compound	space group	functional	a-axis length [Å]	c [Å]	density [g/cc]	avg. NN distance rNN [Å]
Mn5Co	P-62m	r2SCAN meta-GGA	4.264	3.921	8.972	2.420